{"formula": "GeSb2Te4", "sg": "I-4m2", "xc": "SevenNet-0 (machine-learned potential)", "unit cell volume (14 atoms) [Å³]": 455.7}
{"formula": "Ga3BAs3Sb", "sg": "Cm", "xc": "PET-OMat-S+D3(BJ) (machine-learned potential)", "unit cell volume [Å³]": 348.3, "number of atoms in the cell": 16}
{"formula": "AuSbAs", "sg": "P213", "xc": "PET-OMat-S (machine-learned potential)", "unit cell volume (12 atoms) [Å³]": 279.8, "volume per atom [Å³]": 23.32}
{"formula": "Ca3C3Se", "sg": "P-6m2", "xc": "DFT-r2SCAN", "unit cell volume (7 atoms) [Å³]": 132.9}
{"formula": "AlGaTe2Se", "sg": "Cmc21", "xc": "vdW-DF2", "unit cell volume (Z = 4) [Å³]": 613.2}
{"formula": "Pd3Sc2S6", "sg": "Im-3m", "xc": "rev-vdW-DF2", "unit cell volume (44 atoms) [Å³]": 1022, "volume per atom [Å³]": 23.23}
{"formula": "Ba4SeS7", "sg": "P1", "xc": "DFT (LDA)", "unit cell volume [Å³]": 332.8, "number of formula units Z": 1}
{"formula": "Ni3IrHf2", "sg": "R-3m", "xc": "PET-OMat-S (machine-learned potential)", "unit cell volume (hexagonal axes, 18 atoms) [Å³]": 261.0}
{"formula": "IrCs3F6", "sg": "C2/m", "xc": "DFT-PBEsol", "unit cell volume [Å³]": 421.3, "number of formula units Z": 2}
{"formula": "BiInNi2Th2", "sg": "I-42d", "xc": "DFT-r2SCAN", "unit cell volume [Å³]": 578.9, "number of atoms in the cell": 24}
{"formula": "half-Heusler NiTiGe", "sg": "F-43m", "xc": "DFT-PBEsol", "unit cell volume (Z = 4) [Å³]": 174.8}
{"formula": "Sn2O", "sg": "Imma", "xc": "DFT-r2SCAN", "unit cell volume (12 atoms) [Å³]": 400.2}
{"formula": "Nb2AsP", "sg": "Imm2", "xc": "BLYP", "unit cell volume (8 atoms) [Å³]": 143.1, "volume per atom [Å³]": 17.89}
{"formula": "AuPd3", "sg": "I4/mmm", "xc": "DFT-r2SCAN", "unit cell volume (8 atoms) [Å³]": 124.4}
{"formula": "ZnRhHf2", "sg": "P4/mmm", "xc": "PET-OMAD-S (machine-learned potential)", "unit cell volume [Å³]": 68.87, "number of atoms in the cell": 4}
{"formula": "In2ZnCl8", "sg": "C2/m", "xc": "r2SCAN+rVV10", "unit cell volume [Å³]": 544.9, "number of formula units Z": 2, "volume per atom [Å³]": 24.77}
{"formula": "GaTaHf3Si", "sg": "C2", "xc": "DFT-r2SCAN", "unit cell volume [Å³]": 218.9, "number of formula units Z": 2}
{"formula": "TiIr", "sg": "Pm-3m", "xc": "DFT (LDA)", "unit cell volume [Å³]": 28.84, "number of formula units Z": 1}
{"formula": "Mo3Ta2ZrC6", "sg": "P2/m", "xc": "PET-MAD-S 1.6 (machine-learned potential)", "unit cell volume (12 atoms) [Å³]": 131.8}
{"formula": "InAsS4", "sg": "I-4", "xc": "DFT-r2SCAN", "unit cell volume [Å³]": 317.0, "number of atoms in the cell": 12}
{"formula": "CoSi2O5", "sg": "P21", "xc": "r2SCAN+U", "unit cell volume (32 atoms) [Å³]": 432.0}
{"formula": "SnF4", "sg": "I4/mmm", "xc": "BEEF-vdW", "unit cell volume (Z = 2) [Å³]": 148.8, "volume per atom [Å³]": 14.88}
{"formula": "BiAuF6", "sg": "Fm-3m", "xc": "vdW-DF3-opt1", "unit cell volume [Å³]": 649.1, "number of atoms in the cell": 32}
{"formula": "Al3As2Sb", "sg": "I-4m2", "xc": "MS2", "unit cell volume [Å³]": 299.4, "number of atoms in the cell": 12, "volume per atom [Å³]": 24.95}
{"formula": "BiYNa2Te4", "sg": "P2/m", "xc": "PET-OMAD-S+D3(BJ) (machine-learned potential)", "unit cell volume (8 atoms) [Å³]": 235.4}
{"formula": "Pt2TaSe6", "sg": "C2/m", "xc": "optB88-vdW", "unit cell volume [Å³]": 413.3, "number of formula units Z": 2, "volume per atom [Å³]": 22.96}
{"formula": "BeCdGe2As4", "sg": "I-4", "xc": "r2SCAN+rVV10", "unit cell volume [Å³]": 354.9, "number of formula units Z": 2}
{"formula": "TaLaSr2O6", "sg": "P4/mmm", "xc": "DFT-PBE", "unit cell volume [Å³]": 164.6, "number of formula units Z": 1, "volume per atom [Å³]": 16.46}
{"formula": "InMgBr3", "sg": "Pm-3m", "xc": "DFT-r2SCAN", "unit cell volume [Å³]": 147.6, "number of atoms in the cell": 5}
{"formula": "Y2Sr2CP2", "sg": "Pnma", "xc": "DFT-r2SCAN", "unit cell volume (28 atoms) [Å³]": 717.4}
{"formula": "Al2MgO4 spinel", "sg": "Fd-3m", "xc": "SG4", "unit cell volume [Å³]": 530.5, "number of atoms in the cell": 56}
{"formula": "ScLuGe2", "sg": "Pm", "xc": "PET-OMat-S (machine-learned potential)", "unit cell volume [Å³]": 81.77, "number of atoms in the cell": 4}